DFT results

r2SCAN with HSE06 band edges gives the titanium self-interstitial (Tiᵢ) in PbTi₃O₇ (P2₁/m, No. 11) (remark: further charges may be stable) an E(4+/3+) - E_VBM of 2.85 eV and an E_CBM - E(4+/3+) of 0.46 eV.

r2SCAN predicts that Zr₅SnP₂ (I4/mcm, No. 140) has an imaginary part of the interband dielectric function at 0.5 eV of 56, an imaginary part of the interband dielectric function at 0.75 eV of 47, an imaginary part of the interband dielectric function at 1 eV of 37, an imaginary part of the interband dielectric function at 1.25 eV of 28, an imaginary part of the interband dielectric function at 1.5 eV of 23 and an imaginary part of the interband dielectric function at 2 eV of 16.

r2SCAN predicts that γ2-Mn₅Al₈ (R3m, No. 160) has an E_f of -0.18 eV atom⁻¹. As measured, it has a formation enthalpy of -40.8 kcal/mol (298 K).

HSE06 predicts that silver at the indium position (Ag_In) in non-crystalline O₀.₆In₀.₄ (averaged over sites) (remark: this method missed its lab check; a learned potential made the glass; often inside a band) has an ε_vert(-1→-2) − E_VBM of 3.23 eV and a vertical CTL (-1 → -2) depth from the CBM of -1.13 eV.

MACE-MPA-0 (machine-learned potential) predicts that the (010) surface of YScFe2CGe2 (Cm) (9.6 Å film) has a surface formation energy of 1.68 J/m2.

r2SCAN+rVV10 gives CsCuTiSeS2 (P21) a net spin moment of 0.00 Bohr magnetons per atom.

r2SCAN+rVV10 gives Ba₃Pd₂Bi₄ (C2/m, No. 12) a plasma frequency of 2.66 eV, a r.m.s. Fermi speed of 4.39 ×10⁵ m/s, a ρ_0λ product of 32.7 ×10⁻¹⁶ Ω m², a lowest plasma frequency ω_p of 1.69 eV, a maximum plasma frequency of 3.25 eV and an electrical resistivity times electron mean free path (ρ·λ) for transport along the best axis of 24.6 ×10⁻¹⁶ Ω m².

r2SCAN gives Y₃(BO₃)S₃ (P1̄, No. 2) (T = 600 K) a κ_lat (a axis) of 2.0 W/m·K, a LTC along the b-axis of 1.5 W/m·K and a lattice thermal conductivity along the c axis of 1.7 W/m·K.